[r²SCAN+U] Ni2CoMoO6 (R3): V/N = 10.3 Å³ per atom
[GGA-PBEsol] Y2SbTe (Fd-3m): V/N = 28.5 Å³ per atom
[r²SCAN+rVV10] Sr8PN2 (C2/m): V/N = 42.3 Å³ per atom
[r²SCAN] Cu3TeSe3Br (R3m): V/N = 23.4 Å³ per atom
[r²SCAN] CdZnS2 (Pmc21): V/N = 22.3 Å³ per atom
[r²SCAN] CoNiV4Se8 (P-1), at 5 GPa: V/N = 16.2 Å³ per atom
[r²SCAN+rVV10] Tl2Pb2US6 (C2/m): V/N = 28.9 Å³ per atom
[r²SCAN+rVV10] Sr3Ga3Al (Imm2): V/N = 28.9 Å³ per atom